Simulation summary

With HSE06, we obtain for hexagonal MgGa₂Sb₂Te (#194) a calculated bandgap of 0.0 eV.
Calculations on hexagonal UPt₃B₂ (#191) with PBE yield a maximum local magnetic moment of 2.59 Bohr magnetons, a net magnetization of 0.42 T, an unsigned degree of spin polarisation at EF of 37 % and an energy advantage of parallel spin alignment over the best alternative arrangement of 3 meV per magnetic atom.